1. SrPb2P2 (R-3m): r2SCAN+rVV10 calculated energy gap 0.27 eV
2. ZrNiCuAl (P6_3mc): r2SCAN+rVV10 calculated energy gap 0.00 eV
3. MgCoIrSn (F-43m): hybrid DFT (HSE06) calculated energy gap 0.00 eV
4. CaBi3Se6 (P21/m): r2SCAN+rVV10 calculated energy gap 0.00 eV